Calculations on monoclinic HfN$_{4}$TiZr$_{2}$ [C2] with r²SCAN+SOC yield a calculated energy band gap of 0.00 eV.